DFT results

With r2SCAN with HSE06 band edges, we obtain for a N interstitial in Y2(CN2)3 (R-3c) (remark: further charges may be stable) a transition level above valence band (+1/-1) of 2.74 eV, a transition level below conduction band (+1/-1) of 2.48 eV and a transition level above valence band (-1/-3) of 4.88 eV.
Calculations on MnCoPd2Ni8 (P-1) (+1.6% biaxial strain in the (001) plane) with r²SCAN (remark: doubtful: the run may have ended in a false, metastable or unconverged electronic or spin state) yield a net moment of 1.03 μB/atom.
With r²SCAN, we obtain for Sr3P3N7 (P2/c) an electron Frohlich coupling of 3.16, an electron polaron binding of 190 meV, a hole Frohlich coupling of 3.78 and a hole polaron binding of 226 meV.
With r²SCAN, we obtain for CuAgAu6 (P4/mmm) a plasma frequency of 7.61 eV, a rms Fermi velocity of 11.7 ×10⁵ m/s, a resistivity times mean free path of 10.4 ×10⁻¹⁶ Ω m², a lowest plasma frequency of 7.44 eV, a highest plasma frequency of 7.70 eV and a resistivity times mean free path along best axis of 10.3 ×10⁻¹⁶ Ω m².
Calculations on La2SnTe5 (Pbam) with r2SCAN+rVV10 yield an elastic constant (C44) of 37.2 GPa, an elastic constant (C55) of 14.6 GPa and an elastic constant (C66) of 15.8 GPa.
With r²SCAN, we obtain for Ag2MgGeO4 (I-4) a gap slope with pressure of -1.0 meV/GPa, a calculated gap slope with log volume of 0.11 eV, a calculated least direct gap slope with log volume of 0.24 eV and a hydrostatic bulk modulus of 103 GPa.
With r²SCAN, we obtain for Dy3Pd2Ga9 (Immm) a field gradient Vzz (Pd) of 1.41 ×10²¹ V/m², a field gradient's asymmetry (Pd) of 0.63, a quadrupole coupling size (Pd) of 22.4 MHz and a highest NQR line (Pd) of 6.30 MHz.
Calculations on Ni6GaAs (P4/mmm) with r²SCAN yield a plasma frequency of 2.14 eV, a rms Fermi velocity of 1.87 ×10⁵ m/s, a resistivity times mean free path of 22.5 ×10⁻¹⁶ Ω m², a lowest plasma frequency of 1.96 eV, a highest plasma frequency of 2.22 eV and a resistivity times mean free path along best axis of 21.0 ×10⁻¹⁶ Ω m².
With r2SCAN+rVV10, we obtain for YBi3Te6 (P21/m) an energy of formation of -0.58 eV/atom.
Calculations on Zn3CdGa2N2O4 (P1) (+1.5% strain applied along the [100] axis) with r²SCAN yield a mean electron mass of 0.16 m_e.
With r2SCAN with HSE06 band edges, we obtain for a Zn vacancy in Mg2ZnS3 (Cc) (remark: further charges may be stable) a unpaired electrons (charge +2) of 0.00, a unpaired electrons (charge -1) of 1 and a unpaired electrons (charge -2) of 0.00.
Calculations on NaNbN2 (R32) with r²SCAN yield a volume of 18.6 Å³/atom.
With r²SCAN, we obtain for CmCr2B6 (Immm) an absorption of a small sphere in water (400 to 700 nm) of 15 μm²/μm³ and an absorption of a small sphere in water (700 to 1350 nm) of 5.8 μm²/μm³.
Calculations on Zr2Zn16Al (R3m) with r²SCAN yield a colour CIELAB (L*) of 80, a colour CIELAB (a*) of 2, a colour CIELAB (b*) of -1 and a colour CIELAB (C*) of 2.
With r2SCAN+rVV10, we obtain for the PtGe2(101)/CdZnTe2(001) [zincblende (100)] interface a shortest distance across of 2.49 Å and an interface dipole of 0.13 eV.
With r2SCAN+SOC, we obtain for electrons in Ba2OTe (P4/nmm) a Seebeck coefficient at 900 K (doping 1e+18 per cm³) of -532 μV/K, a Seebeck coefficient at 900 K (doping 1e+19 per cm³) of -335 μV/K and a Seebeck coefficient at 900 K (doping 1e+20 per cm³) of -153 μV/K.